Crystal; Space group; Case; Functional; Median mean free path of heat-carrying phonons [nm]; κ-weighted median phonon speed [km s⁻¹]; Thermal-conductivity-weighted median phonon lifetime [ps]
BaCaGaF7; P2/c; at 300 K; r2SCAN meta-GGA; 11; 2.1; 4.6